Simulation summary

1. bismuth manganese vanadium oxide BiMnVO₅ (P1̄): r²SCAN+U V/N 14.1 Å3/atom
2. plutonium fluoride PuF₃ (P6₃/mmc): r²SCAN+U V/N 13.1 Å3/atom